r2SCAN predicts that Mn20W3C6 in R-3m, no. 166 has a total magnetic moment per formula unit of 0.00 μB.

r²SCAN+rVV10 gives K3CsS4 in P-3m1, no. 164 a total magnetic moment per formula unit of 0.00 μB.

r²SCAN+U predicts that K2NaMnO4 in Fddd has a total magnetic moment per formula unit of 0.00 μB.

r2SCAN predicts that Li2MnBi2 in Ibam has a total magnetic moment per formula unit of 0.00 μB.

PBEsol predicts that ThSmGe2 in Cmcm, no. 63 (remark: 4f moments left out) has a total magnetic moment per formula unit of 0.00 μB.

HSE06 gives Y3Ga5O12 in Ia-3d a total magnetic moment per formula unit of 0.00 μB.

r2SCAN predicts that SnAuBa4 in C2/c, no. 15 has a total magnetic moment per formula unit of 0.26 μB.

PBE+D3(BJ) gives HfPtVTe6 in P3m1 (remark: another spin order may be lower) a total magnetic moment per formula unit of 1.49 μB.

optB86b-vdW predicts that ErSmLi2Te4 in R-3m, no. 166 (remark: 4f moments left out) has a total magnetic moment per formula unit of 0.00 μB.

r2SCAN predicts that Sr2FeNbO6 in P4/mmm (remark: other calculations of this phase find no net moment) has a total magnetic moment per formula unit of 4.75 μB.

r2SCAN gives Ag2CoLa5 in Pbam, no. 55 a total magnetic moment per formula unit of 0.27 μB.

r²SCAN+rVV10 gives Hf2NaS4 in P2/m, no. 10 a total magnetic moment per formula unit of 0.00 μB.

r²SCAN+rVV10 predicts that AgMgAs in F-43m, no. 216 has a total magnetic moment per formula unit of 0.00 μB.

MS0 gives Ni2P2O7 in C2/m, no. 12 (remark: other calculations of this phase find no net moment) a total magnetic moment per formula unit of 4.00 μB.

r²SCAN+D3 gives CrOCl in Pmmn, no. 59 a total magnetic moment per formula unit of 3.0 μB.

r2SCAN predicts that Mg3Nb2O8 in Cmce has a total magnetic moment per formula unit of 0.00 μB.